Pd$_{6}$CuZn in P4/mmm, #123 by DFT (r2SCAN) => energy above the hull (EAH) 25 meV atom⁻¹, atomisation energy per atom 3.94 eV per atom, electronic density of states at the Fermi level N(E$_{F}$) 1.07 per eV per atom, bare Sommerfeld coefficient 20.08 mJ/(mol K²), density 11.12 g/cm3
Ca$_{2}$Ni$_{3}$PtP$_{4}$ in P$\bar{4}$m2, #115 by DFT (r2SCAN) => energy above the hull (EAH) 90 meV atom⁻¹, atomisation energy per atom 4.62 eV per atom, electronic density of states at the Fermi level N(E$_{F}$) 0.49 per eV per atom, bare Sommerfeld coefficient 11.5 mJ/(mol K²), density 6.39 g/cm3, E$_{form}$ (SOC) -0.881 eV per atom
melt-quenched amorphous boron silicon calcium oxide (B$_{0.37}$Si$_{0.32}$Ca$_{0.31}$O$_{1.505}$) by r2SCAN+rVV10 (remark: a learned potential made the glass) => S$_{vib}$(300 K) 1.86 k_B per atom, ZPVE 102 meV atom⁻¹
Cr2MoSe4Te2 in P3m1, at 4.5 GPa by PBEsol+DMFT (remark: not the ground state) => linear specific heat coefficient γ 8.253 mJ/(mol K²)
Y$_{6}$ScS$_{8}$ in Fm$\bar{3}$m, #225 by DFT (r2SCAN) => energy above the hull (EAH) 0.0 meV atom⁻¹, atomisation energy per atom 5.82 eV per atom, electronic density of states at the Fermi level N(E$_{F}$) 0.36 per eV per atom, bare Sommerfeld coefficient 12.8 mJ/(mol K²), density 4.19 g/cm3
LaRh$_{2}$O$_{6}$ in P$\bar{3}$1m, #162, +2.4% biaxial strain in the (10-10) plane, other dimensions held by PBEsol+DMFT => linear specific heat coefficient γ 62.739 mJ/(mol K²)
Ti$_{6}$GeC$_{3}$ in P2$_{1}$/m, #11 by DFT (r2SCAN) => energy above the hull (EAH) 108 meV atom⁻¹, atomisation energy per atom 6.26 eV per atom, electronic density of states at the Fermi level N(E$_{F}$) 0.58 per eV per atom, bare Sommerfeld coefficient 13.7 mJ/(mol K²), density 5.03 g/cm3
Ba$_{2}$SrCa$_{7}$ in Cmmm, #65 by DFT (r2SCAN) => energy above the hull (EAH) 78 meV atom⁻¹, atomisation energy per atom 1.97 eV per atom, electronic density of states at the Fermi level N(E$_{F}$) 0.74 per eV per atom, bare Sommerfeld coefficient 17.4 mJ/(mol K²), density 2.15 g/cm3
Hf$_{2}$Fe$_{12}$P$_{7}$ in P$\bar{6}$, #174 by DFT (r2SCAN) => energy above the hull (EAH) 8 meV atom⁻¹, atomisation energy per atom 4.93 eV per atom, electronic density of states at the Fermi level N(E$_{F}$) 0.26 per eV per atom, bare Sommerfeld coefficient 12.8 mJ/(mol K²), density 8.48 g/cm3, E$_{form}$ (SOC) -0.529 eV per atom
Ti$_{2}$RuRh$_{9}$ in P4/mmm, #123 by DFT (r2SCAN) => energy above the hull (EAH) 16 meV atom⁻¹, atomisation energy per atom 5.83 eV per atom, electronic density of states at the Fermi level N(E$_{F}$) 0.72 per eV per atom, bare Sommerfeld coefficient 20.5 mJ/(mol K²), density 11.21 g/cm3
Ti$_{4}$Mo$_{5}$ in C2/m, #12 by DFT (r2SCAN) => energy above the hull (EAH) 7 meV atom⁻¹, atomisation energy per atom 5.33 eV per atom, electronic density of states at the Fermi level N(E$_{F}$) 1.05 per eV per atom, bare Sommerfeld coefficient 22.32 mJ/(mol K²), density 7.81 g/cm3
cotunnite (PbCl2) in Pnma, at 2 GPa by DFT (PBEsol) => lowest ω$_{opt}$(Γ) (< 0 if imaginary) 26.45 1/cm, mean coefficient of linear thermal expansion at room temperature 19.77 ppm/°C, average Grüneisen parameter at room temperature 1.508, heat capacity at room temperature under constant pressure 74.16 J/(mol K), S(298.15 K) 127.71 J/(mol K) [measured: PbCl2 (Pnma) at ambient pressure: linear thermal expansion coefficient = 31 10⁻⁶/K (293 to 393 K), heat capacity = 18.5 cal/(mol K) (298 K), standard entropy = 136 J/(mol K) (298.15 K)]
melt-quenched amorphous HfZrAlBaON (20.2 at.% Hf, 9.9 at.% Zr, 4.9 at.% Al, 3 at.% Ba, 44.6 at.% O and 17.3 at.% N) by r2SCAN+rVV10 (remark: a learned potential made the glass) => S$_{vib}$(300 K) 2.42 k_B per atom, ZPVE 68.7 meV atom⁻¹
L12 TiPt3 in Pm-3m by PBEsol+DMFT => linear specific heat coefficient γ 2.984 mJ/(mol K²)
TiW$_{3}$ in Fm$\bar{3}$m, #225 by PET-OMAD-S (machine-learned potential) => lowest ω$_{opt}$(Γ) (< 0 if imaginary) 146.3 1/cm, mean coefficient of linear thermal expansion at room temperature 5.587 ppm/°C, average Grüneisen parameter at room temperature 1.613, heat capacity at room temperature under constant pressure 94.44 J/(mol K), S(298.15 K) 129.40 J/(mol K)
YHf$_{3}$Zr$_{2}$N$_{6}$ in C2/m, #12 by DFT (r2SCAN) => energy above the hull (EAH) 42 meV atom⁻¹, atomisation energy per atom 7.21 eV per atom, electronic density of states at the Fermi level N(E$_{F}$) 0.26 per eV per atom, bare Sommerfeld coefficient 7.4 mJ/(mol K²), density 10.11 g/cm3, E$_{form}$ (SOC) -1.928 eV per atom